Calculated properties

tetragonal Pt₂RhRu (#119)
functional: r²SCAN
L* value: 91
CIELAB a*: 0.00
yellowness (b*): 1
C* (CIELAB color): 1

orthorhombic Ru₅Si₃ (#55)
functional: r²SCAN
L* value: 79
CIELAB a*: 1
yellowness (b*): -3
C* (CIELAB color): 3

CsCl-type RhMg
functional: r²SCAN
L* value: 78
CIELAB a*: 1
yellowness (b*): 3
C* (CIELAB color): 3

tetragonal ordered LiAg₂In₀.₅Ga₀.₅ (#123)
functional: r²SCAN
L* value: 91
CIELAB a*: -4
yellowness (b*): 43
C* (CIELAB color): 43

rhombohedral La₈AsP₃Se₄ (#166)
functional: r2SCAN+rVV10
L* value: 54
CIELAB a*: -10
yellowness (b*): -9
C* (CIELAB color): 14

cubic Zn₂CuNi (#225)
functional: r²SCAN
L* value: 75
CIELAB a*: 14
yellowness (b*): -1
C* (CIELAB color): 14

monoclinic ZnCuPt₃ (#15)
functional: r²SCAN
L* value: 83
CIELAB a*: 0.00
yellowness (b*): 3
C* (CIELAB color): 3

orthorhombic Y₄CaS₆ (#63)
functional: r²SCAN
L* value: 44
CIELAB a*: 20
yellowness (b*): 2
C* (CIELAB color): 20

orthorhombic SnZn₂Pt₅ (#55)
functional: r²SCAN
L* value: 86
CIELAB a*: -1
yellowness (b*): 7
C* (CIELAB color): 7

orthorhombic Zn₅Cu₆Mg (#65)
functional: r²SCAN
L* value: 86
CIELAB a*: 21
yellowness (b*): 25
C* (CIELAB color): 33

Mg3Zr2Pt2 (R-3m)
functional: r²SCAN
L* value: 76
CIELAB a*: 0.00
yellowness (b*): 1
C* (CIELAB color): 1

cubic Sn₃Np (#221)
functional: r²SCAN
L* value: 86
CIELAB a*: -1
yellowness (b*): 4
C* (CIELAB color): 4

hexagonal CrTa₂B₆ (#191)
functional: r²SCAN
L* value: 81
CIELAB a*: 1
yellowness (b*): 4
C* (CIELAB color): 5

ScHf4Ti (C2)
functional: r²SCAN
L* value: 80
CIELAB a*: -2
yellowness (b*): 1
C* (CIELAB color): 2

TiBiSb (Ima2)
functional: r²SCAN
L* value: 80
CIELAB a*: 1
yellowness (b*): -1
C* (CIELAB color): 1

monoclinic La₄CNF₂ (#10)
functional: r²SCAN
L* value: 56
CIELAB a*: 12
yellowness (b*): 13
C* (CIELAB color): 18

hexagonal Al₃AuTi₂ (#194)
functional: r²SCAN
L* value: 77
CIELAB a*: 0.00
yellowness (b*): 4
C* (CIELAB color): 4

orthorhombic Cr₅Mo₃ (#65)
functional: r²SCAN
L* value: 81
CIELAB a*: 0.00
yellowness (b*): -1
C* (CIELAB color): 1

rhombohedral Al₄Pd₂RhLa (#166)
functional: r²SCAN
L* value: 76
CIELAB a*: -1
yellowness (b*): 9
C* (CIELAB color): 9

monoclinic Al₅Zn (#8)
functional: r²SCAN
L* value: 97
CIELAB a*: 0.00
yellowness (b*): 0.00
C* (CIELAB color): 0.00

Ti3Nb2MoB4 (Amm2)
functional: r²SCAN
L* value: 79
CIELAB a*: -1
yellowness (b*): 4
C* (CIELAB color): 5

ScAgAu4 (C2/m)
functional: r²SCAN
L* value: 74
CIELAB a*: 5
yellowness (b*): 9
C* (CIELAB color): 10

monoclinic In₂Rh₂Ba (#12)
functional: r²SCAN
L* value: 80
CIELAB a*: 1
yellowness (b*): 0.00
C* (CIELAB color): 1

tetragonal RuY₂LaCa (#123)
functional: r²SCAN
L* value: 75
CIELAB a*: 9
yellowness (b*): -4
C* (CIELAB color): 10